crystal; space group; case; method; alloy interaction parameter [eV per shared site]; theoretical density [g cm⁻³]; V/V_Vegard − 1 [%]
Gd0.125Y0.875AlO3; Pnma, orthorhombic; chemically disordered alloy; DFT (r2SCAN); 0.035; 5.61; 0.0